[r2SCAN+D3(BJ)] HfSn2S6 in R-3: lowest optical phonon at the zone centre (negative if imaginary) = 33.01 cm⁻¹
[PBEsol] LiSiNO in Pmmn, on the lattice of LiTiNO (remark: doubtful: two programs disagree under PBEsol): lowest optical phonon at the zone centre (negative if imaginary) = -71.35 cm⁻¹
[PET-OMat-S (machine-learned potential)] V3Cr in P4/mmm: lowest optical phonon at the zone centre (negative if imaginary) = 142.7 cm⁻¹
[r2SCAN] MgHfAu2 in Fm-3m: lowest optical phonon at the zone centre (negative if imaginary) = 68.35 cm⁻¹